First-principles data

PtTeSe/MoxW1−xS2 (x = 0.5) van der Waals heterostructure by r2SCAN+rVV10 with HSE06 band edges (remark: this method failed a lab check: barrier for holes) => valence band offset (Mo0.5W0.5S2 relative to PtTeSe) -0.426 eV
kesterite Cu2ZnSiSe4 by DFT (r2SCAN) => effective e33 along the optimum direction 0.05 C/m², largest longitudinal piezoelectric modulus d 0.6 pC/N, maximum shear piezoelectric coefficient d 1.4 pC/N, hydrostatic d coefficient magnitude 0.0 pC/N, longitudinal g_max 6.7 mV m/N, square of the maximum thickness-mode electromechanical coupling factor 0.0 %
SrZrNi2As2 (space group P63/mmc) by DFT (r2SCAN) => real part of the dielectric constant at a wavelength of 633 nm 3.5, imaginary part of the dielectric function at 633 nm 13
BaScAuTe3 (space group P21/m) by PET-OMAD-S (machine-learned potential) => bulk modulus K 40 GPa
KBe2(BO3)F2 (space group R-3c), electron transport by r2SCAN + spin-orbit coupling => peak τ-scaled power factor σS²/τ at room temperature 3.2 ×10¹⁰ W/(m K² s), peak τ-scaled power factor σS²/τ at 600 K 9.6 ×10¹⁰ W/(m K² s), peak τ-scaled power factor σS²/τ at 900 K 18 ×10¹⁰ W/(m K² s)
Sc3BBi (space group Pm-3m) by DFT (r2SCAN) => magnetic moment per atom 0.00 Bohr magnetons per atom
Tl3Zn2Cl2F5 (space group I4/mmm) by r2SCAN+rVV10 => conduction-band effective mass parallel to the ab plane 0.92 m_0, electron effective mass along the c axis 0.47 m_0
Ba2SrCaS4 (space group P2/m), 300 K by r2SCAN+rVV10 => a-axis lattice thermal conductivity of a single 100 nm grain 2.5 W/(m K), lattice contribution to the thermal conductivity along b within one grain of size 100 nm 3.0 W/(m K), intragranular κ_lat along the c axis (grain size 100 nm) 2.2 W/(m K)
Cr2CoB2 (space group Immm) by DFT (r2SCAN) => 3d orbital population per Cr atom (occupied states) 5.1, centre of gravity of the occupied Cr 3d states with respect to the Fermi energy -2.56 eV, 3d orbital population per Co atom (occupied states) 7.8, centre of gravity of the occupied Co 3d states with respect to the Fermi energy -2.40 eV, 2p orbital population per B atom (occupied states) 2.6, centre of gravity of the occupied B 2p states with respect to the Fermi energy -4.79 eV
Sr2Pt (space group C2/m) by r2SCAN+rVV10 => plasma frequency ωp 2.53 eV, root-mean-square Fermi velocity 4.40 ×10⁵ m/s, bulk resistivity × electron mean free path 36.1 ×10⁻¹⁶ Ω m², lowest Drude plasma frequency 2.30 eV, largest principal plasma frequency 2.93 eV, resistivity scaling figure of merit ρλ for the best axis 28.6 ×10⁻¹⁶ Ω m²
PrSc3(BO3)4 (space group C2/c), at 300 K by DFT (r2SCAN) => median phonon mean free path for heat conduction 7.0 nm, median group velocity vg of the heat carriers 2.5 km s⁻¹, median lifetime of heat-carrying phonons 3.1 ps
Rb3Tl3CrBr8 (space group C2/m) by r2SCAN+U+rVV10 => magnetic moment per atom 0.27 Bohr magnetons per atom
ScAlN2 (space group Pmc21) by hybrid DFT (HSE06) => calculated smallest valence-to-conduction band separation at the same k-point 4.27 eV
B2 CoSi, 300 K by DFT (r2SCAN) (remark: These force constants put the top of the spectrum at 397 cm⁻¹, where frozen waves give 421, so the fit is doubtful) => median phonon mean free path for heat conduction 9.6 nm, median group velocity vg of the heat carriers 3.1 km s⁻¹, median lifetime of heat-carrying phonons 2.6 ps
AlB2AsPSb (space group Cm) by hybrid DFT (HSE06) => calculated band-gap energy 0.99 eV
KTa2RuTe3 (space group P21/m) by vdW-DF3-opt2 => crystallographic density Dx 7.95 g/cm3, energy above the convex hull of competing phases 5 meV per atom, DOS at EF 0.31 per eV per atom
InNbO4 (space group Pnc2), +1.2% (001) biaxial strain by DFT (r2SCAN) => total (electronic + ionic) dielectric constant 20.2
AuInBi (space group P3m1), Ga_In (site 1 of 3), on 1 of 12 sublattice sites by DFT (PBEsol) => substitutional energy 0.15 eV
LiTaO3 (10−10) (lithium niobate structure) covered by Cu (001) by r2SCAN+rVV10 (remark: this method failed a lab check: a work of adhesion's change between two substrates) => separation work 1.00 J/m2, W_adh (upper limit 2 × metal surface energy) 1.00 J/m2, angle of contact 120 deg
Ag2CuGeS4(110) (space group I-4), terminated by a half layer of S, with AgCu beneath by DFT (r2SCAN) => vacuum work function 5.46 eV
BaAlCuS3 (space group Cmcm) by PET-MAD-S 1.6 (machine-learned potential) => lowest zone-centre optic mode frequency (negative when imaginary) 56.82 cm⁻¹
ScNi5P2 (space group Immm) by DFT (r2SCAN) => unscreened Drude plasma frequency ħω_p 3.22 eV, minimum unscreened plasma energy over polarizations 2.94 eV, energy of the lowest plasmon mode 19.71 eV, localised surface plasmon Q factor (−ε1/ε2) for 633 nm light 0.22, solar absorptance αs (opaque) 44 %, luminous transmittance T_lum for a 10 nm thin film 31 %
C15H13Br2MnN3 (space group P-1) by r2SCAN+rVV10 => average QTAIM charge of N -1.25 e, average QTAIM charge of H 0.16 e, average QTAIM charge of Mn 1.39 e, average QTAIM charge of C 0.12 e, average QTAIM charge of Br -0.72 e
Ca3Al2Ge2 (space group Immm) by r2SCAN + spin-orbit coupling (remark: The undoped crystal's own electrons and holes change the coefficient by 10 μV/K or more up to 10²¹ per cm³ at 300 K, up to 10²¹ at 600 K and up to 10²¹ at 900 K, and the second set's often at heavier doping and lower temperature too. Those values, of which some even have their sign reversed, hang on the overlap, and on giving electrons and holes the same relaxation time. r2SCAN can close a real gap. HSE06 gives these bands no gap) => intrinsic a-axis conductivity normalised by the relaxation time τ at room temperature 210 ×10¹⁸ per Ω m s, intrinsic a-axis conductivity normalised by the relaxation time τ at 600 K 200 ×10¹⁸ per Ω m s, intrinsic a-axis conductivity normalised by the relaxation time τ at 900 K 200 ×10¹⁸ per Ω m s, ratio of b-axis electrical conductivity to relaxation time at room temperature without doping 200 ×10¹⁸ per Ω m s, ratio of b-axis electrical conductivity to relaxation time at 600 K without doping 200 ×10¹⁸ per Ω m s, ratio of b-axis electrical conductivity to relaxation time at 900 K without doping 200 ×10¹⁸ per Ω m s